Computed values

[r2SCAN] rhombohedral RbCu4P2 (R-3m): unit-cell volume (hexagonal axes) = 361.8 Å³, number of formula units Z = 3
[r2SCAN] trigonal ordered Ga0.5Al1.5Se3 (P3): volume of the unit cell = 984.0 Å³, number of atoms in the cell = 30
[PBE+D3(BJ)] monoclinic MoReS2Te2 (Cm): volume of the unit cell = 241.5 Å³, number of atoms in the cell = 12
[PET-OMat-S (machine-learned potential)] tetragonal Fe2PCl (P-4m2): unit cell volume = 60.70 Å³, number of atoms in the cell = 4, volume per atom = 15.17 Å³
[HSE06] tetragonal ordered Al2CSe0.5S0.5 (I-4): unit cell volume (16 atoms) = 252.5 Å³
[r2SCAN] tetragonal Na3TaSe4 (I-42m): volume of the conventional unit cell = 512.4 Å³, number of atoms in the cell = 16, volume per atom = 32.02 Å³
[LDA] tetragonal Pt5SnP (P4/mmm): unit-cell volume = 108.3 Å³, number of formula units Z = 1
[r2SCAN] ScAl3CO4 (R3m): unit cell volume (hexagonal axes) = 292.7 Å³, number of formula units Z = 3, volume per atom = 10.84 Å³
[PET-OMAD-S (machine-learned potential)] tetragonal V2Ru (I4/mmm): volume of the unit cell (6 atoms) = 77.75 Å³, volume per atom = 12.96 Å³
[r2SCAN] orthorhombic SmCo2In (Pmma): unit cell volume (Z = 2) = 149.8 Å³
[MACE-MPA-0 (machine-learned potential)] tetragonal LaPtPO (P4/nmm) (remark: doubtful: it relaxed to a cell whose proportions differ from the given one's by over 8%): unit cell volume (8 atoms) = 142.4 Å³
[mBEEF] cubic Mo6AlGe (Pm-3): cell volume = 118.4 Å³, number of formula units Z = 1
[MS1] orthorhombic ordered Ba0.5Sr0.5ZnO2 (Amm2): volume of the unit cell = 239.1 Å³, number of atoms in the cell = 16
[HSE06+D3] orthorhombic Cu3SF (Pbcm): cell volume = 529.2 Å³, number of formula units Z = 8, volume per atom = 13.23 Å³
[HSEsol] orthorhombic AgInTeS (I2_12_12_1): cell volume V (16 atoms) = 447.7 Å³, volume per atom = 27.98 Å³
[PBEsol] orthorhombic Ba4AgAuO6 (Cmcm): unit cell volume (48 atoms) = 853.1 Å³